Simulation summary

compound; symmetry; system; functional; remark; result
monoclinic C12H8FeMoN2O4; P21/m, #11; -; HSE; -; calculated E_gap 1.60 eV
orthorhombic Co4Ni3Pt; Pmm2, #25; +1% biaxial strain in the (010) plane; PET-OMat-S (machine-learned potential); -; atomic volume 11.6 Å³ per atom
orthorhombic Br2LiO4Sb3; Amm2, #38; -; r²SCAN; -; "lowest Γ-point phonon frequency excluding acoustic modes (imaginary reported as negative) 61.35 cm^-1; average high-frequency dielectric constant 5.698; polarization-averaged long-wavelength refractive index 2.387"
Cu2ScSe3; C2/m; -; r²SCAN; -; "ratio of absorption cross-section to particle volume for a small sphere suspended in water at wavelengths of 400 to 700 nm 12 μm²/μm³; ratio of absorption cross-section to particle volume for a small sphere suspended in water at wavelengths of 700 to 1350 nm 12 μm²/μm³"
RhCuAg3; Cm; -; r²SCAN; -; "average distance d_avg from Cu to the 12 nearest atoms 2.786 angstrom; average distance d_avg from Ag to the 12 nearest atoms 2.799 angstrom"
(051) orthorhombic K6S2Se surface; Immm, #71; -; r²SCAN; -; E_surf 0.24 J/m2
hexagonal Ba5Rh3; P63/mcm, #193; -; r²SCAN; -; "Im ε_inter at ħω = 0.5 eV 10; Im ε_inter at ħω = 0.75 eV 18; Im ε_inter at ħω = 1 eV 31; Im ε_inter at ħω = 1.25 eV 28; Im ε_inter at ħω = 1.5 eV 25; Im ε_inter at ħω = 2 eV 17"
La3Ir2; R-3; -; r²SCAN; -; "ratio of absorption cross-section to particle volume for a small sphere suspended in water at wavelengths of 400 to 700 nm 13 μm²/μm³; ratio of absorption cross-section to particle volume for a small sphere suspended in water at wavelengths of 700 to 1350 nm 5.7 μm²/μm³"
orthorhombic HfMgPt4Si2; Amm2, #38; -; r²SCAN; -; "electric field gradient (EFG) V_zz at magnesium nuclei 0.76 ×10²¹ V/m²; EFG asymmetry parameter η at the Mg site 0.25; absolute value of eQV_zz/h at the magnesium nucleus 3.67 MHz; highest-frequency Mg NQR line 1.09 MHz"
monoclinic FePd2Te6; C2/m, #12; -; r²SCAN+rVV10; -; formation energy per atom -0.24 eV/atom
Ni2V2O7; C2/c; -; r²SCAN; not the ground state; conduction-band effective mass 2.13 m0
Ni3SnSe2S2; C2; -; r²SCAN; -; "electric field gradient (EFG) V_zz at tin nuclei 2.93 ×10²¹ V/m²; EFG asymmetry parameter η at the Sn site 0.13; electric field gradient (EFG) V_zz at selenium nuclei 21.5 ×10²¹ V/m²; EFG asymmetry parameter η at the Se site 0.20; electric field gradient (EFG) V_zz at sulfur nuclei 9.09 ×10²¹ V/m²; EFG asymmetry parameter η at the S site 0.23"